Task: estimate the r²SCAN result for orthorhombic Zn$_2$BeWN$_4$ in Pmn2$_1$.
Answer: ΔE(VB1–VB2) 0.00 eV

Q: What does r²SCAN give for orthorhombic Li$_5$PS$_4$F$_2$ in Amm2?
A: The ΔE(VB1–VB2) is 0.68 eV.

Task: estimate the r²SCAN result for rhombohedral Hg$_2$Pt$_3$O$_8$ in R$\bar{3}$m.
Answer: ΔE(VB1–VB2) 0.00 eV

Q: What does r²SCAN give for rhombohedral RaHf(BO$_3$)$_2$ in R$\bar{3}$c?
A: The ΔE(VB1–VB2) is 0.00 eV.

Task: estimate the r²SCAN result for RbPbScF6 in Imma.
Answer: ΔE(VB1–VB2) 0.52 eV

Q: What does r²SCAN give for monoclinic SrPt$_4$As$_6$ in C2/c?
A: The ΔE(VB1–VB2) is 0.25 eV.

Task: estimate the r²SCAN+rVV10 result for monoclinic KNa$_3$Au$_2$Bi$_2$ in Pm.
Answer: ΔE(VB1–VB2) 0.07 eV

Task: estimate the r²SCAN result for trigonal ZnTiTeO$_6$ in P$\bar{3}$1c.
Answer: ΔE(VB1–VB2) 0.00 eV